First-principles data

According to r2SCAN+rVV10, BaInI3 (space group R3c) has a total spin moment per formula unit of 0.00 μB.
According to HSEsol, RhTaO4 (space group Pbcn) has a magnetic moment of 0.00 μB per formula unit.
At the r2SCAN level, Gd<sub>2</sub>GaSbO<sub>7</sub> (space group Imma) shows a total magnetic moment of 0.00 μB per formula unit.
According to HSEsol, Cs2Te2 (space group Pbam) has a total spin moment of 0.00 μB per formula unit.
According to PBE+U, NaFeGaF<sub>6</sub> (sodium iron gallium fluoride) (space group P321) (remark: another spin order may be lower) has a total magnetic moment of 4.00 μB per formula unit.
At the HSEsol level, Cs<sub>16</sub>Ag<sub>8</sub>YSc<sub>7</sub>Br<sub>48</sub> (space group Fm-3m) shows a net moment of 0.00 μB/formula unit.
At the LDA level, MnIrBr6 (space group C2/c, monoclinic) (remark: another spin order may be lower) shows a total magnetic moment of 4.0 μB per formula unit.
According to r2SCAN+rVV10, Pt<sub>2</sub>SnVSe<sub>6</sub> (platinum tin vanadium selenide) (space group P6<sub>3</sub>/mcm) has a magnetic moment of 0.00 μB per formula unit.
At the r2SCAN+rVV10 level, zinc-blende aluminum antimonide shows a total magnetic moment of 0.00 μB per formula unit.
According to AM05, fct CoPt has a total magnetic moment per formula unit of 2.19 μB.
At the r2SCAN level, LaAcO<sub>2</sub> (lanthanum actinium oxide) (space group P4/mmm) shows a net magnetic moment of 0.00 μB per formula unit.
According to r2SCAN+rVV10, Fr<sub>2</sub>Mn<sub>3</sub>S<sub>4</sub> (francium manganese sulfide) (space group Ibam) has a net magnetic moment of 0.00 μB per formula unit.